DFT results

TiTa₅Ge₃ (space group R3, rhombohedral), +1.6% isotropic strain within the (0001) plane / DFT-r2SCAN / strain component in the direction normal to (0001): -1.779 %
Ge₆SiC (space group P3m1, trigonal), +1.5% isotropic strain within the (0001) plane / DFT-r2SCAN / strain component in the direction normal to (0001): -0.445 %
YPd₂Al (space group P6₃/mmc, hexagonal), +1% isotropic strain within the (0001) plane / DFT-r2SCAN / strain component in the direction normal to (0001): -1.026 %
Pb₇S₃Se₃Te (space group R3m, rhombohedral), -2% isotropic strain within the (0001) plane / DFT-r2SCAN / strain component in the direction normal to (0001): 2.094 %
In₃GaAl₃P₇ (space group R3m, rhombohedral), -2% isotropic strain within the (0001) plane / DFT-HSE06 / strain component in the direction normal to (0001): 1.088 %